When the (010) surface of C3H9F6N3O2V2 (space group P2221) (ending in 2 H over HC2 (out of H4C2), half a plane of H, half a plane of N, half a plane of H, 2 N, 3 H (out of H4C2), 2 F, C and 2 F, from the bulk band edges) is calculated with r2SCAN+U+rVV10, the surface ionisation energy is 4.0 eV.

When the (01-1) surface of C30H26Cu3N4O10 (space group P-1) (ending in H (out of CH) over H (out of CH2), half a plane of H, C, C (out of CH) and 2 H, from the bulk band edges) is calculated with HSE06, the surface ionisation energy is 5.2 eV.

When the NbCu3SeS3 (10-11) surface (space group R3m, no. 160) (terminated by a half-occupied layer of Cu over 2 S, from the bulk band edges) is calculated with r2SCAN, the surface ionisation energy is 4.7 eV.

When the (010) surface of Cd3Se2Te (space group Cc) (3.8 Å film) is calculated with vdW-DF-cx, the surface ionisation energy is 5.6 eV.

When the AuNa3O3 (101) surface (space group P4_2/mnm, no. 136) is calculated with r2SCAN, the surface ionisation energy is 3.6 eV.

We ran HSE12s on the IrCuS2 (11-20) surface (space group R-3m, no. 166) (7.1 Å slab) and found that its surface ionisation energy is 5.8 eV.

When the C10H18Cu2N4O10 (01-1) surface (space group P-1, no. 2) (terminated by H over H, a half-occupied layer of H and N, from the bulk band edges) is calculated with r2SCAN+rVV10, the surface ionisation energy is 5.0 eV.

When the C14H10HgN6S2 (20-1) surface (space group C2/c, no. 15) (terminated by H (out of CH2) over H (out of CH), a half-occupied layer of C, a half-occupied layer of C, HN, a half-occupied layer of C, a half-occupied layer of C, CHNS, C (out of CH), CH (out of CH2), 2 N, CH2, CH, H (out of CHNS) and 2 C, from the bulk band edges) is calculated with HSE06, the surface ionisation energy is 7.0 eV.

When the (010) surface of BaSr3Zr4O12 (space group Pm) (ending in O over O and 2 Zr, from the bulk band edges) is calculated with HSE06, the surface ionisation energy is 6.5 eV.

When the ordered Ba0.5Sr0.5O (100) surface (space group Fd-3m, no. 227) is calculated with r2SCAN+rVV10, the surface ionisation energy is 3.5 eV.

We ran HSE06 on the fluorite calcium fluoride (111) surface (terminated by F over Ca, from the bulk band edges) and found that its surface ionisation energy is 9.7 eV. Experiment gives CaF2 (Fm-3m) a surface ionisation energy of 11.96 eV (printed as work function, Fermi energy plus half the gap).

When a 2D sheet of In2Te5 (diindium pentatelluride) (space group C2/m, no. 12) (1 ML) is calculated with HISS, the surface ionisation energy is 5.7 eV.

When the (10-10) surface of Sc7BCl12 (space group R3) (ending in Cl over Cl, Cl (out of ScCl), Sc, Cl, Sc, Cl, ScCl and ScB, from the bulk band edges) is calculated with r2SCAN, the surface ionisation energy is 4.1 eV.

When the ScKSe2 (11-20) surface (space group R3m, no. 160) (17.7 Å slab) is calculated with optB88-vdW, the surface ionisation energy is 4.5 eV.

We ran SCAN+rVV10 on the Zn2Hg2CdSe5 (010) surface (space group Imm2, no. 44) (8.3 Å slab) and found that its surface ionisation energy is 5.6 eV.

When the TbCs3F6 (100) surface (space group Fm-3m, no. 225) (terminated by a half-occupied layer of Cs over F, from the bulk band edges) is calculated with HSE06 (remark: 4f levels left out), the surface ionisation energy is 7.8 eV.

When the BaMnO4B (001) surface (space group Pnma, no. 62) (terminated by O over B, 2 O, Ba and O, from the bulk band edges) is calculated with HSE06, the surface ionisation energy is 5.7 eV.

We ran HSE06 on the GaSc3O6 (14-50) surface (space group R-3, no. 148) (terminated by O over Sc3O5, from the bulk band edges) and found that its surface ionisation energy is 7.0 eV.

When the (001) surface of SrTi4O9 (space group Pmmn) is calculated with r2SCAN, the surface ionisation energy is 6.6 eV.

When the Sn4AuK3 (010) surface (space group Pmmn, no. 59) (terminated by K over Sn, from the bulk band edges) is calculated with HSE06, the surface ionisation energy is 2.2 eV.

When the Zn2CdTe3 (010) surface (space group Imm2, no. 44) (19.7 Å slab) is calculated with r2SCAN+D4, the surface ionisation energy is 5.4 eV.

We ran r2SCAN on the ordered Cd0.8Zn0.2O (210) surface (space group I-4, no. 82) and found that its surface ionisation energy is 5.8 eV.

We ran HSE06 on the CdBeSi2P4 (001) surface (space group I-4, no. 82) (terminated by a half-occupied layer of P over BeSi, from the bulk band edges) and found that its surface ionisation energy is 6.4 eV.

When the In3AgAs2S2 (114) surface (space group P-4m2, no. 115) (terminated by In3AgAs2S2 over In3AgAs2S2, from the bulk band edges) is calculated with HSE06, the surface ionisation energy is 5.6 eV.

When the ordered Hg0.5Zn0.5S (010) surface (space group Cm, no. 8) (terminated by HgZnS2 over HgZnS2, from the bulk band edges) is calculated with HSE06, the surface ionisation energy is 6.3 eV.

When the Be10Cd8Mg2Se15S5 (010) surface (space group Pc, no. 7) is calculated with r2SCAN+rVV10, the surface ionisation energy is 6.2 eV.

When the (110) surface of Mg2Ge3O8 (space group C2/m) (ending in O over O and Mg, from the bulk band edges) is calculated with HSE06, the surface ionisation energy is 8.8 eV.

When the PaLiO3 (001) surface (space group I4_1/amd, no. 141) is calculated with r2SCAN+rVV10, the surface ionisation energy is 5.0 eV.

When the PdBaO3 (11-20) surface (space group P6_3mc, no. 186) (11.3 Å slab) is calculated with HSE06, the surface ionisation energy is 5.9 eV.

We ran r2SCAN on the (010) surface of BaCuO2 (space group Cmcm) (ending in Ba over 2 O, from the bulk band edges) and found that its surface ionisation energy is 2.8 eV.

When the (100) surface of Sr2MnSb2 (space group Pnma) (ending in half a plane of Sb over 2 Sb and Mn, from the bulk band edges) is calculated with r2SCAN+rVV10, the surface ionisation energy is 4.9 eV.

When the SrLi2GeSe4 (100) surface (space group I-42m, no. 121) is calculated with r2SCAN+rVV10, the surface ionisation energy is 6.3 eV.